Crystal	Symmetry	Theory	ΔE_hull [meV per atom]	Atomisation energy per atom [eV per atom]	DOS at the Fermi level [per eV per atom]	Band value of the electronic specific heat coefficient [mJ/(mol K²)]	Mass density [g/cm3]
V3NiRu2	Cmmm	r2SCAN	79	5.45	0.73	10.38	8.81
SrMnRuP2	I-4m2	r2SCAN	100	4.54	0.45	5.35	5.54
ScCoZn11	C2/m	r2SCAN	20	2.07	0.37	11.4	7.33
Y2MnRh3Ge4	P-4m2	r2SCAN	72	5.14	0.50	11.7	7.78